DFT results

r2SCAN gives InCsP<sub>2</sub>O<sub>7</sub> [P2<sub>1</sub>/c] a principal EFG component V<sub>zz</sub> at the Cs site of -7.10 ×10²¹ V/m², an EFG asymmetry parameter η at the Cs site of 0.70, an absolute value of eQV_zz/h at the cesium nucleus of 0.589 MHz, a highest nuclear quadrupole resonance frequency of cesium of 0.120 MHz, a principal EFG component V<sub>zz</sub> at the In site of -2.40 ×10²¹ V/m² and an EFG asymmetry parameter η at the In site of 0.59.